First-principles data

| compound | theory | ΔEv (CaO relative to La₂SiO₅) [eV] | ΔEc (CaO relative to La₂SiO₅) [eV] |
|---|---|---|---|
| Fm-3m CaO(100) on P21/c La2SiO5(10-1), fit 2 | r²SCAN+rVV10 with HSE06 band edges | 0.582 | -0.348 |